DFT results

r2SCAN meta-GGA gives ordered Rb0.5Na1.5CuAs in Pm an absolute value of the nuclear quadrupole coupling constant of copper of 45.8 MHz and a highest nuclear quadrupole resonance frequency of copper of 23.0 MHz.

r²SCAN with HSE06 band edges predicts that the Cu vacancy (V_Cu) in CuInW2O8 in C2/c (growth conditions most conducive to defect formation) has a formation energy E_f of the defect with charge 0 for a Fermi level at the top of the valence band of 0.47 eV and a formation energy E_f of the defect with charge -1 for a Fermi level at the top of the valence band of 0.56 eV.